Computed values

We ran PET-OMAD-S (machine-learned potential) on YAl₃O₆ (space group R3, #146) and found that its volume of the unit cell (hexagonal axes, 30 atoms) is 289.0 Å³.
We ran r2SCAN meta-GGA on Ga₄AlPAs₄ (space group Imm2, #44) and found that its volume of the unit cell is 445.1 Å³ and its number of formula units Z is 2.
We ran r2SCAN meta-GGA on WMn2Co4Ga (space group P4/mmm) and found that its volume of the unit cell is 97.36 Å³, its number of atoms in the cell is 8 and its volume per atom is 12.17 Å³.
We ran MACE-MPA-0 (machine-learned potential) on Co₃Au₃In₂ (space group Pm, #6) and found that its volume of the unit cell (Z = 1) is 129.6 Å³.
We ran GGA-PBE on B2 RhAl (space group Pm-3m) and found that its volume of the unit cell (2 atoms) is 27.11 Å³.
We ran MACE-MPA-0 (machine-learned potential) on Pb₃SSe₂ (space group P-3m1, #164) and found that its volume of the unit cell (Z = 1) is 175.4 Å³.
When Sc₂AlSi₂ (space group P4/mbm, #127) is calculated with SevenNet-0 (machine-learned potential), the volume of the unit cell is 174.2 Å³, the number of formula units Z is 2 and the volume per atom is 17.42 Å³.
When Mg₄Nb₂O₉ (space group P-3c1, #165) is calculated with r2SCAN meta-GGA, the volume of the unit cell (Z = 2) is 322.8 Å³.
When AlN (space group P-6m2, #187) is calculated with RPBE, the volume of the unit cell (Z = 1) is 18.34 Å³.
When Ag₂AuIn (space group I4/mmm, #139) is calculated with r2SCAN meta-GGA, the volume of the unit cell is 146.9 Å³ and the number of formula units Z is 2.
We ran DFT-LDA on FrFeF₆ (space group R-3m, #166) and found that its volume of the unit cell (hexagonal axes, Z = 3) is 376.7 Å³.
When VIrRhCo (space group P2/m, #10) is calculated with BLYP, the volume of the unit cell (Z = 1) is 54.15 Å³.